Calculated properties

With r²SCAN, we obtain for the (10-1) surface of Ta2SbSe2 in P21/m a ΔE_ads of undissociated H2 at the r²SCAN level of -0.15 eV.